DFT results

| Compound | Space group | Method | Result |
|---|---|---|---|
| Rb4RhO4 | I4/m | r²SCAN | field gradient Vzz (Rb) 6.86 ×10²¹ V/m²; field gradient's asymmetry (Rb) 0.04; quadrupole coupling size (Rb) 22.1 MHz; highest NQR line (Rb) 11.1 MHz; field gradient Vzz (Rh) 11.7 ×10²¹ V/m²; field gradient's asymmetry (Rh) 0.00 |
| Pt12InSn3 | P4/mmm | r²SCAN | field gradient Vzz (In) 0.40 ×10²¹ V/m²; field gradient's asymmetry (In) 0.00; quadrupole coupling size (In) 7.45 MHz; highest NQR line (In) 1.24 MHz |
| Sc12Cu5Bi | No. 71 | r²SCAN | field gradient Vzz (Bi) 9.86 ×10²¹ V/m²; field gradient's asymmetry (Bi) 0.79; quadrupole coupling size (Bi) 101 MHz; highest NQR line (Bi) 15.9 MHz |
| Ca2MgPd | P4/mmm | r²SCAN | field gradient Vzz (Ca) 0.51 ×10²¹ V/m²; field gradient's asymmetry (Ca) 0.00; quadrupole coupling size (Ca) 0.502 MHz; highest NQR line (Ca) 0.108 MHz; field gradient Vzz (Mg) 0.02 ×10²¹ V/m²; field gradient Vzz (Pd) -2.37 ×10²¹ V/m² |
| IrSe2F | R3m | r2SCAN+rVV10 | field gradient Vzz (F) 23.0 ×10²¹ V/m²; field gradient's asymmetry (F) 0.00 |
| Y3Ag4MnS8 | C2/m | r²SCAN | field gradient Vzz (Mn) 5.55 ×10²¹ V/m²; field gradient's asymmetry (Mn) 0.09; quadrupole coupling size (Mn) 44.3 MHz; highest NQR line (Mn) 13.3 MHz |
| Ca2Pd4ZnSi3 | No. 115 | r²SCAN | field gradient Vzz (Ca) 0.68 ×10²¹ V/m²; field gradient's asymmetry (Ca) 0.51; quadrupole coupling size (Ca) 0.670 MHz; highest NQR line (Ca) 0.140 MHz; field gradient Vzz (Zn) 2.80 ×10²¹ V/m²; field gradient's asymmetry (Zn) 0.00 |
| ordered Hf0.75Zr0.25S2 | No. 166 | r2SCAN+rVV10 | field gradient Vzz (Hf) -1.57 ×10²¹ V/m²; field gradient's asymmetry (Hf) 0.09; quadrupole coupling size (Hf) 128 MHz; highest NQR line (Hf) 27.4 MHz; field gradient Vzz (Zr) -0.26 ×10²¹ V/m²; field gradient's asymmetry (Zr) 0.00 |
| Cs2NaYbI6 | No. 225 | r2SCAN+rVV10 | field gradient Vzz (Cs) -0.22 ×10²¹ V/m²; field gradient's asymmetry (Cs) 0.00; quadrupole coupling size (Cs) 0.018 MHz; highest NQR line (Cs) 0.004 MHz; field gradient Vzz (Na) 0.02 ×10²¹ V/m²; field gradient Vzz (I) 13.2 ×10²¹ V/m² |
| Sr2CoC4 | No. 2 | r²SCAN | field gradient Vzz (Co) 5.70 ×10²¹ V/m²; field gradient's asymmetry (Co) 0.21; quadrupole coupling size (Co) 57.9 MHz; highest NQR line (Co) 12.3 MHz |
| Ta3Mo2Au | No. 123 | r²SCAN | field gradient Vzz (Mo) 3.19 ×10²¹ V/m²; field gradient's asymmetry (Mo) 0.00; quadrupole coupling size (Mo) 1.70 MHz; highest NQR line (Mo) 0.509 MHz |
| YZnAl4 | No. 63 | r²SCAN | field gradient Vzz (Y) 2.79 ×10²¹ V/m²; field gradient's asymmetry (Y) 0.34; field gradient Vzz (Zn) 1.34 ×10²¹ V/m²; field gradient's asymmetry (Zn) 0.70; quadrupole coupling size (Zn) 3.95 MHz; highest NQR line (Zn) 1.10 MHz |
| perovskite HoScO3 | - | r²SCAN | field gradient Vzz (Sc) 1.68 ×10²¹ V/m²; field gradient's asymmetry (Sc) 0.90; quadrupole coupling size (Sc) 8.95 MHz; highest NQR line (Sc) 1.75 MHz |
| BiNiIO6 | No. 163 | r²SCAN | field gradient Vzz (O) 13.8 ×10²¹ V/m²; field gradient's asymmetry (O) 0.57; quadrupole coupling size (O) 8.56 MHz; highest NQR line (O) 2.43 MHz |
| SrCaPdO3 | No. 12 | r²SCAN | field gradient Vzz (Sr) 0.63 ×10²¹ V/m²; field gradient's asymmetry (Sr) 0.22; quadrupole coupling size (Sr) 4.63 MHz; highest NQR line (Sr) 0.769 MHz; field gradient Vzz (Ca) -2.38 ×10²¹ V/m²; field gradient's asymmetry (Ca) 0.14 |
| Ca2CoSbO6 | P21/m | r2SCAN+U | field gradient Vzz (Co) 13.4 ×10²¹ V/m²; field gradient's asymmetry (Co) 0.02; quadrupole coupling size (Co) 136 MHz; highest NQR line (Co) 29.1 MHz; field gradient Vzz (Sb) 10.9 ×10²¹ V/m²; field gradient's asymmetry (Sb) 0.22 |